DFT results

| compound | space group | system | functional | remark | result | lab value |
|---|---|---|---|---|---|---|
| rhombohedral NaInS2 | R-3m, rhombohedral | - | phonons at Γ and the response to a field (r²SCAN+rVV10) | - | low-frequency dielectric constant used as input to AMSET 13.2; effective polar optical phonon energy ħω_po 38 meV | - |
| orthorhombic CuS2F | C2221, orthorhombic | - | r²SCAN+rVV10 | - | stiffness coefficient c11 194 GPa; stiffness coefficient c12 31.8 GPa; stiffness coefficient c13 61.7 GPa; stiffness coefficient c22 34.2 GPa; stiffness coefficient c23 44.9 GPa; stiffness coefficient c33 95.4 GPa | - |
| orthorhombic barium monosilicide (BaSi) | Pnma, orthorhombic | - | r2SCAN | - | plasma frequency 1.54 eV; √⟨v_F²⟩ 3.98 ×10⁵ m/s; ρ0λ product 87.0 ×10⁻¹⁶ Ω m²; minimum plasma frequency 1.08 eV; largest intraband plasma frequency 2.07 eV; ρλ product along the best axis 55.3 ×10⁻¹⁶ Ω m² | - |
| La4ON3 | Pm-3m | - | r2SCAN | - | real part of the dielectric constant at a wavelength of 633 nm 4.3; dielectric loss factor ε″ at 633 nm wavelength 2.5 | - |
| Ca2AgScTe4 | P2/m | - | r²SCAN+rVV10 shifted to the HSE06 gap | - | calculated absorption onset relative to the band gap 0.47 eV; photon energy at which the direct absorption coefficient reaches 10 μm⁻¹ 2.11 eV; absorption coefficient at 589 nm from direct transitions 9.7 per μm; theoretical maximum power conversion efficiency of a 0.5 μm thick solar cell from direct absorption 13.6 % | - |
| marcasite-type ruthenium ditelluride | Pnnm, orthorhombic | - | r2SCAN | - | r.m.s. amplitude of vibration of ruthenium parallel to the a axis at 298 K 0.058 Å; rms vibrational amplitude of Ru in the b direction at 298 K 0.056 Å; Ru c-axis RMS displacement at 298 K 0.059 Å; r.m.s. amplitude of vibration of tellurium parallel to the a axis at 298 K 0.063 Å; rms vibrational amplitude of Te in the b direction at 298 K 0.061 Å; Te c-axis RMS displacement at 298 K 0.064 Å | - |
| tetragonal Ta4Pt5Ge5 | I-4, tetragonal | - | r2SCAN | - | E_form -0.54 eV per atom | - |
| tetragonal TiNbIr2 (1 0 2) | P4/mmm, tetragonal | Ir-terminated, with TiNb beneath | r2SCAN | - | work function Φ 4.26 eV | - |
| Y3MnB7 | Cmcm | - | r2SCAN | - | calculated density 5.23 g/cm³; energy above the convex hull of competing phases -13 meV per atom; cohesion energy 5.99 eV per atom; electronic DOS g(EF) 0.20 per eV per atom | - |
| indium antimonide-IV | Cmcm, orthorhombic | - | PBEsol + spin-orbit coupling | - | superconducting gap Δ 0.20 meV; spread in the pairing gap Δ 31 %; λL 43 nm; SC coherence length (ξ) 650 nm; electronic specific heat coefficient γ including electron-phonon enhancement 2.6 mJ/(K² mol of formula units); total DOS at the Fermi level (both spins) 0.35 per eV per atom | - |
| monoclinic Pt2Cu5Au2 | C2/m, monoclinic | - | r2SCAN | - | average QTAIM charge of Pt -0.49 e; average QTAIM charge of Cu 0.29 e; average QTAIM charge of Au -0.23 e | - |
| triclinic Ag2AsPS4 | P1, triclinic | - | r²SCAN+rVV10 | - | hole mass mh at 6 degrees from [1−1−1] 0.59 m_e; hole mass mh at 7 degrees from [101] 1.8 m_e; hole mass mh at 23 degrees from [11−1] 4.7 m_e | - |
| orthorhombic KBi2CuS4 (1 0 0) | Cmc21, orthorhombic | KBi2CuS4-terminated, with KBi2CuS4 beneath, from the bulk band edges | HSE06 | - | surface ionization energy 5.07 eV | - |
| cubic SrLaAgSn | F-43m, cubic | - | HSE06 | - | calculated band gap in the presence of spin-orbit coupling 0.00 eV | - |
| tetragonal Sc2CuAl9 | P4/mmm, tetragonal | - | r2SCAN | - | bulk modulus 95 GPa | - |
| KZnHgAlS4 | C2 | - | PBEsol | - | me* 0.24 m_e | - |
| monoclinic Sr2Sb2O2S3 | C2/m, monoclinic | - | r²SCAN + spin-orbit coupling | - | electrical conductivity per relaxation time σ/τ of the undoped material at 600 K 2.4e-05 ×10¹⁸ per Ω m s; electrical conductivity per relaxation time σ/τ of the undoped material at 900 K 0.0031 ×10¹⁸ per Ω m s | - |
| orthorhombic silica (SiO2) | Ibam, orthorhombic | (0 1 0) slab, O-terminated, with Si beneath, from the bulk band edges | HSE06 | - | surface ionization energy 10.36 eV | SiO2 (amorphous): surface ionisation energy = 9.4 eV |
| CdGeAsP | I212121 | Co on Ge's site | r²SCAN with HSE06 band edges | - | no. of unpaired electrons for defect charge +1 0.00; no. of unpaired electrons for defect charge 0 1; no. of unpaired electrons for defect charge -2 3 | - |
| Mg3GeN | Pm-3m | - | r2SCAN | metallic, and in good metals electrons carry most of the heat | B/G ratio 1.77; longitudinal sound velocity 6.64 km s⁻¹; vt 3.77 km s⁻¹; Debye velocity 4.19 km s⁻¹; Debye temperature θD 503 K; minimum lattice thermal conductivity κ_min 1.3 W/m-K | - |
| CaLa5Ga3 | P63/mcm | - | r2SCAN | - | cell volume per atom 29.1 Å³ per atom | - |
| monoclinic Na2NpHfN4 | P2/m, monoclinic | - | r2SCAN | - | energy above the convex hull 0.0 meV per atom; cohesion energy 5.23 eV per atom; calculated density 7.93 g/cm³; heat of formation with spin-orbit effects included -1.260 eV per atom | - |
| rhombohedral Tl2BaMo2O8 | R-3m, rhombohedral | - | r2SCAN | - | E_form -2.17 eV per atom | - |
| Cs6PbS4 | P63mc | - | r²SCAN+rVV10 | - | largest phonon frequency in the Brillouin zone 242 cm⁻¹; highest zone-center longitudinal optical phonon frequency 242 cm⁻¹; phonon band centre 89 cm⁻¹; first-moment Debye temperature 170 K; largest phonon band gap 27 cm⁻¹; zero-point energy (ZPE) 16.5 meV per atom | - |
| orthorhombic Sr2ZnCdC4N8 | Amm2, orthorhombic | - | PBEsol | - | cell volume per atom 15.0 Å³ per atom | - |
| cubic Ti3AuC | Pm-3m, cubic | - | r2SCAN | - | phonon cutoff energy 86 meV | - |
| La2PdSb2 | P63mc | - | r²SCAN+rVV10 | - | dNN(Pd–Sb) 2.67 Å; dNN(La–Sb) 3.26 Å | - |
| monoclinic TaNb5C4 | C2/m, monoclinic | - | r2SCAN | - | ε2^inter(3 eV) 17; ε2^inter(5 eV) 12 | - |
| tetradymite-type Sb2SeTe2 | R-3m | +6.75% shear strain between [1-100] and [0001] | r²SCAN+D3(BJ) | - | lowest Γ-point phonon frequency excluding acoustic modes (imaginary reported as negative) 42.74 cm⁻¹ | - |
| Mg5PdAu2In2 | P4/mbm | - | r2SCAN | - | unscreened free-carrier plasma energy ħω_p 5.88 eV; energy of the lowest plasmon mode 9.98 eV; negative of the ratio of the real to the imaginary part of the permittivity at 633 nm 1.7; solar absorptance at zero transmittance 17 %; VLT (10 nm film) 23 %; width of the hyperbolic frequency range 0.00 eV | - |
| monoclinic RbCdFe2Br8 | C2/m, monoclinic | - | r²SCAN+U+rVV10 | - | Cd 4d projected DOS at the Fermi level (states/eV per Cd atom) 0.008; Fe 3d projected DOS at the Fermi level (states/eV per Fe atom) 2.01; Br 4p projected DOS at the Fermi level (states/eV per Br atom) 0.19 | - |
| zinc-blende InAs | F-43m | Er on In's site, in the growth that favours it most | r²SCAN+rVV10 with HSE06 band edges | - | defect formation energy E^f for a mid-gap Fermi level 1.64 eV | - |